Formula  Symmetry  Method  Result
Ce2Sb  I4/mmm, No. 139  r2SCAN+rVV10  cell volume V 363.7 Å³; number of atoms in the cell 12; volume per atom 30.31 Å³
Ga4AlB3Sb8  Pmm2  PBEsol  cell volume V (Z = 1) 389.5 Å³
Y8As4P3S  R-3m, No. 166  r2SCAN  cell volume V (hexagonal axes) 1131 Å³; number of formula units Z 3; volume per atom 23.57 Å³
Ba4ZnO  C2/m, No. 12  r2SCAN  cell volume V 991.9 Å³; number of atoms in the cell 24